DFT results

Formula & Symmetry & Theory & Result \\
\hline
Sr(OH)$_2$ & Pnma & HSE06 hybrid DFT & volume of the conventional unit cell (20 atoms) 237.6 Å³ \\
CsCl-type RhAl & - & PET-MAD-S 1.6 (machine-learned potential) & cell volume (2 atoms) 26.48 Å³ \\
Sc2Ir3Zn & P-3m1 & r2SCAN meta-GGA & volume of the unit cell (Z = 1) 92.88 Å³ \\
In3Ga3N5As & P3m1 & DFT (PBEsol) & unit cell volume (12 atoms) 181.5 Å³ \\
AlB$_2$N$_2$P & P3m1 & DFT-LDA & unit-cell volume 55.93 Å³; number of formula units Z 1; volume per atom 9.322 Å³ \\
BaCu$_2$Ga & R$\bar{3}$m & DFT (PBEsol) & volume of the unit cell (hexagonal axes, Z = 3) 265.1 Å³ \\
monoclinic NbTe$_2$ & - & DFT (PBEsol) & volume of the unit cell 451.2 Å³; number of formula units Z 6 \\
K2NiO3 & Cmcm & r²SCAN+U & volume of the conventional unit cell 353.5 Å³; number of atoms in the cell 24; volume per atom 14.73 Å³ \\